First-principles data

| crystal | space group | system | method | remark | result | observed |
|---|---|---|---|---|---|---|
| Ba₈Hf₃Ta₄O₂₄ | No. 164 | - | hybrid DFT (HSE06) | - | calculated Eg 4.9 eV | - |
| columbite CaNb₂O₆ | - | - | DFT (r2SCAN) | - | E_above_hull 0.0 meV atom⁻¹; E_coh 6.68 eV atom⁻¹; theoretical density 4.72 g/cc | density = 4.72 g/cm³ |
| LaZn₂Al₂ | No. 129 | - | DFT (r2SCAN) | - | avg. Bader vol. (La) 23.2 Å³; avg. Bader vol. (Zn) 23.1 Å³; avg. Bader vol. (Al) 15.0 Å³ | - |
| LiNiVO₄ | No. 95 | - | r2SCAN+U | the magnetic order is undecided | net magnetization 0.3 μB per atom | - |
| BaV₄O₉ | No. 13 | - | r2SCAN+U | - | highest phonon frequency ω_max 1005 cm^-1; highest zone-center longitudinal optical phonon frequency 1000 cm^-1; centroid of the phonon DOS 385 cm^-1; TD derived from the average phonon frequency 738 K; largest phonon DOS gap 180 cm^-1; zero-point energy correction 71.5 meV atom⁻¹ | - |
| Pd₆As₂Se | No. 12 | - | DFT (r2SCAN) | - | Drude plasma energy ħΩ_p 3.87 eV; square root of the mean-square Fermi velocity 4.59 ×10⁵ m/s; product of resistivity and mean free path 16.0 ×10⁻¹⁶ Ω m²; ħω_p,min 3.00 eV; ωp,max 4.26 eV; best-axis ρλ 13.1 ×10⁻¹⁶ Ω m² | - |
| SnHg2Zn2Te5 | R3m | - | PET-MAD-S 1.6 (machine-learned potential) | - | min. optical phonon freq. at Γ (imag. as negative) 17.90 cm^-1 | - |
| SrAuP | No. 187 | - | SevenNet-l3i5 (machine-learned potential) | - | E_form -0.9 eV atom⁻¹ | - |
| NaTl₂In₃I₆ | No. 12 | - | r2SCAN+rVV10 | - | E_above_hull 36 meV atom⁻¹; E_coh 2.59 eV atom⁻¹; theoretical density 5.60 g/cc; energy of formation including the spin-orbit interaction -0.674 eV atom⁻¹ | - |
| Mg₆PtGa | No. 139 | - | DFT (r2SCAN) | - | optical dielectric constant (real part, 633 nm) -28; imaginary part of the dielectric constant at a wavelength of 633 nm 19 | - |
| SrCa2Te3 | Immm | at 600 K | r2SCAN+rVV10 | - | phonon frequency below which 50% of the heat is carried 46 cm^-1; phonon frequency below which 90% of the heat is carried 91 cm^-1 | - |
| Zr₆TlAl₆C₉Sb₂ | No. 164 | NSP calculation | r2SCAN+rVV10 | - | atomic volume 15 Å3/atom | - |
| ScTiV₂O₆ | No. 146 | - | r2SCAN+U | - | 3d-projected electron count per Sc site in the occupied bands 1.2; scandium 3d band centre (filled states only, valence band top at zero) -5.28 eV; 3d-projected electron count per Ti site in the occupied bands 1.9; titanium 3d band centre (filled states only, valence band top at zero) -5.50 eV; 3d-projected electron count per V site in the occupied bands 3.3; vanadium 3d band centre (filled states only, valence band top at zero) -2.16 eV | - |
| ReWS3Se | P3m1 | - | rVV10 | - | DOS near EF (about ±0.4 eV) 0.495 states/eV per atom; spin polarisation in the vicinity of the Fermi level 14.98 %; Hill shear modulus 23.86 GPa; aggregate Young's modulus Y (VRH) 61.61 GPa; elastic constant C11 120.1 GPa; elastic constant C12 60.79 GPa | - |
| α-MnMoO4-type CrVO₄ | - | - | Meep, on r2SCAN+U with the gap of HSE06 | - | wire-grid extinction ratio (ER) at λ = 248 nm 21.3 dB; 248 nm transmittance as a wire-grid polarizer 51 % | - |
| Al₄Sb₃As | No. 121 | - | hybrid DFT (HSE06) | - | calculated lowest direct bandgap 1.67 eV | - |
| Rb₂CaCl₂I₂ | No. 139 | - | DFT (LDA) | - | min. optical phonon freq. at Γ (imag. as negative) 32.89 cm^-1; one-third of the trace of the high-frequency dielectric tensor 3.224; polarization-averaged long-wavelength refractive index 1.796; birefringence Δn (ne − no) 0.047 | - |
| CdGa₂SiO₆ | No. 15 | - | hybrid DFT (HSE06) | - | calculated lowest direct bandgap 4.05 eV; calculated electronic band gap Eg with SOC included 4.01 eV | - |
| MgTiCo₂ | No. 123 | - | DFT (r2SCAN) | - | largest sphere-integrated spin magnetic moment 1.14 μB | - |
| C₁₂H₁₀B₂N₂O₂ | No. 14 | - | r2SCAN+rVV10 | - | 2p-projected electron count per C site in the occupied bands 2.8; carbon 2p band centre (filled states only, valence band top at zero) -4.97 eV; 1s-projected electron count per H site in the occupied bands 0.6; hydrogen 1s band centre (filled states only, valence band top at zero) -6.34 eV; 2p-projected electron count per B site in the occupied bands 1.6; boron 2p band centre (filled states only, valence band top at zero) -4.40 eV | - |
| Ag₃SbCl₈ | No. 21 | - | r2SCAN+rVV10 | - | nearest-neighbour Sb–Cl distance 2.37 angstrom; nearest-neighbour Ag–Cl distance 2.45 angstrom | - |
| Sc₃RuRh₂ | No. 123 | 99Ru nuclear gamma resonance (NGR) spectrum | DFT (r2SCAN) | - | ruthenium isomer shift referenced to metallic ruthenium -0.11 mm/s; signed quadrupole coupling constant (QCC) of Ru 0.21 mm/s; EFG Vzz (Ru) 2.70 ×10²¹ V/m²; asymmetry parameter η of the Ru EFG tensor 0.00 | - |
| Au2GeSe3 | Cmc21 | +1.5% biaxial strain in the (100) plane, other dimensions held | r2SCAN+D3(BJ) | - | calculated Eg 1.1 eV | - |
| Ag₇AuF₁₂ | No. 71 | - | hybrid DFT (HSE06) | - | magnitude of the largest Ag magnetic moment within atomic spheres 0.57 μB | - |